amorphous aluminum-oxygen (40 at.% Al and 60 at.% O), indium atom occupying an aluminum site (In(Al)) by HSE06 (remark: this method missed its lab check; a learned potential made the glass) → std. dev. over sites, vertical level vs. VBM, -1 → 0 0.56 eV, std. dev. over sites, vertical level vs. VBM, -2 → -1 0.67 eV
amorphous zirconium-aluminum-oxygen (18.2 at.% Zr, 18.2 at.% Al and 63.6 at.% O), silicon atom occupying an aluminum site (Si(Al)) by HSE06 (remark: this method missed its lab check; a learned potential made the glass; only 3 of 6 sites gave a value) → std. dev. over sites, vertical level vs. VBM, -1 → 0 0.62 eV
amorphous indium-gallium-zinc-oxygen (14.3 at.% In, 14.3 at.% Ga, 14.3 at.% Zn and 57.1 at.% O), phosphorus atom occupying an oxygen site (P(O)) by HSE06 (remark: this method missed its lab check; a learned potential made the glass) → std. dev. over sites, vertical level vs. VBM, 0 → +1 0.42 eV, std. dev. over sites, vertical level vs. VBM, -1 → 0 0.17 eV
amorphous germanium-arsenic-selenium (20 at.% Ge, 30 at.% As and 50 at.% Se), holes trapped by the film itself by HSE06 (remark: this method missed its lab check; a learned potential made the glass; often inside a band) → std. dev. over sites, vertical level vs. VBM, +1 → +2 0.16 eV
amorphous niobium-oxygen (28.6 at.% Nb and 71.4 at.% O), holes trapped by the film itself by HSE06 (remark: this method missed its lab check; a learned potential made the glass; only 2 of 6 sites gave a value) → std. dev. over sites, vertical level vs. VBM, +1 → +2 0.04 eV
a-Si3N4, titanium atom occupying a silicon site (Ti(Si)) by HSE06 (remark: this method missed its lab check in oxides; a learned potential made the glass; only 3 of 6 sites gave a value) → std. dev. over sites, vertical level vs. VBM, +1 → 0 0.05 eV
amorphous hafnium-oxygen (33.3 at.% Hf and 66.7 at.% O), sulfur atom occupying a hafnium site (S(Hf)) by HSE06 (remark: this method missed its lab check; a learned potential made the glass; only 3 of 6 sites gave a value) → std. dev. over sites, vertical level vs. VBM, 0 → +1 0.29 eV
amorphous titanium-oxygen (33.3 at.% Ti and 66.7 at.% O), chromium atom occupying a titanium site (Cr(Ti)) by HSE06 (remark: this method missed its lab check; a learned potential made the glass; only 3 of 6 sites gave a value) → std. dev. over sites, vertical level vs. VBM, -2 → -1 0.63 eV
amorphous calcium-magnesium-silicon-oxygen (10 at.% Ca, 10 at.% Mg, 20 at.% Si and 60 at.% O), iron atom occupying a magnesium site (Fe(Mg)) by HSE06 (remark: this method missed its lab check; a learned potential made the glass; HSE06 spreads holes too much in silica) → std. dev. over sites, vertical level vs. VBM, +1 → 0 0.32 eV, std. dev. over sites, vertical level vs. VBM, 0 → +1 0.38 eV, std. dev. over sites, vertical level vs. VBM, -1 → 0 0.39 eV
amorphous aluminum-nitrogen-oxygen (42.9 at.% Al, 14.3 at.% N and 42.9 at.% O), oxygen-on-nitrogen antisite (O(N)) by HSE06 (remark: this method missed its lab check in oxides; a learned potential made the glass; only 3 of 6 sites gave a value) → std. dev. over sites, vertical level vs. VBM, 0 → +1 0.42 eV
amorphous aluminum-hafnium-oxygen (25 at.% Al, 12.5 at.% Hf and 62.5 at.% O), nickel atom occupying an aluminum site (Ni(Al)) by HSE06 (remark: this method missed its lab check; a learned potential made the glass; only 2 of 6 sites gave a value) → std. dev. over sites, vertical level vs. VBM, 0 → +1 0.21 eV
amorphous SrTiO3, interstitial Ag by HSE06 (remark: this method missed its lab check; a learned potential made the glass; often inside a band) → std. dev. over sites, vertical level vs. VBM, +2 → +3 0.21 eV, std. dev. over sites, vertical level vs. VBM, +1 → +2 0.24 eV, std. dev. over sites, vertical level vs. VBM, 0 → -1 0.25 eV
amorphous tellurium-oxygen (33.3 at.% Te and 66.7 at.% O), nickel atom occupying a tellurium site (Ni(Te)) by HSE06 (remark: this method missed its lab check; a learned potential made the glass; only 2 of 6 sites gave a value) → std. dev. over sites, vertical level vs. VBM, 0 → +1 0.14 eV
amorphous lanthanum-aluminum-oxygen (20 at.% La, 20 at.% Al and 60 at.% O), nitrogen atom occupying an oxygen site (N(O)) by HSE06 (remark: this method missed its lab check; a learned potential made the glass) → std. dev. over sites, vertical level vs. VBM, 0 → -1 0.30 eV, std. dev. over sites, vertical level vs. VBM, -1 → 0 0.17 eV
amorphous germanium-oxygen (33.3 at.% Ge and 66.7 at.% O), interstitial fluorine (F(i)) by HSE06 (remark: this method missed its lab check; a learned potential made the glass) → std. dev. over sites, vertical level vs. VBM, 0 → -1 0.52 eV
amorphous silicon-oxygen (33.3 at.% Si and 66.7 at.% O), nitrogen atom occupying an oxygen site (N(O)) by HSE06 (remark: this method missed its lab check; a learned potential made the glass; HSE06 spreads holes too much in silica) → std. dev. over sites, vertical level vs. VBM, +1 → 0 1.75 eV, std. dev. over sites, vertical level vs. VBM, 0 → -1 0.18 eV, std. dev. over sites, vertical level vs. VBM, -1 → 0 0.09 eV